With rev-vdW-DF2, we obtain for Ge3Sn2C3 [P3m1] a cell volume V (8 atoms) of 130.3 Å³.
With PET-OMAD-S (machine-learned potential), we obtain for La3TaO7 [C2221] a unit cell volume of 677.1 Å³ and a number of formula units Z of 4.